DFT results

Calculations on a (0001) slab of Cu2ReBr6 (P-3, no. 147) (slab: large) with the study of adsorption in HSE06 (starting from r2SCAN+rVV10's structures) yield an adsorption energy E_ads of CO calculated with the HSE06 hybrid functional of -0.46 eV.
With the study of adsorption in HSE06 (starting from r2SCAN's structures), we obtain for a (0001) slab of corundum-type Lu2S3 an adsorption energy E_ads of CO calculated with the HSE06 hybrid functional of -0.05 eV.
With the study of adsorption in HSE06 (starting from r2SCAN's structures), we obtain for a (210) slab of MgZn3O4 (Pmn21, no. 31) (slab: large) an adsorption energy E_ads of CO calculated with the HSE06 hybrid functional of -0.45 eV.